DFT results

At the r²SCAN level, Ge₂In₄Sr (Cmmm) shows an absorptive part of the interband relative permittivity at 3 eV of 13 and an absorptive part of the interband relative permittivity at 5 eV of 3.3. At the r²SCAN level, Na₂O₇Si₂Zn₂ (C222₁) shows a B_0 of 77 GPa. According to r²SCAN+U, Ce₂NaO₆Ta (P2₁/c) has an energy above the hull (EAH) of 13 meV per atom and a D_calc of 7.03 g/cm3. According to r²SCAN, Ga₂OY₄ (I4/mmm) has a B_0 of 77 GPa. According to r²SCAN+rVV10, Pd₂Te₃ (P3̄m1) has an average phonon frequency of the Pd atoms of 124 1/cm and an average phonon frequency of the Te atoms of 103 1/cm. At the r²SCAN+rVV10 level, Te₆VZr₂ (C2/m) shows a monolayer thickness t (top to bottom atomic plane) of 3.62 Å, a strain ε of the layer when freed from the bulk of -0.6 %, a bulk layer spacing d of 6.67 Å and a minimum interlayer atom–atom distance of 3.83 Å. According to r²SCAN, the (100) surface of Sm3TlC (Pm-3m) (ending in SmTl over Sm2C) has a work function of 2.98 eV. At the rigid-ion Morse (force field) level, Sr2MnO3 (Immm) (+0.5% uniaxial strain along [010]) (remark: doubtful: it relaxed to a cell whose proportions differ from the given one's by over 8%; without LO-TO splitting) shows a top zone-centre optical mode of 561 1/cm.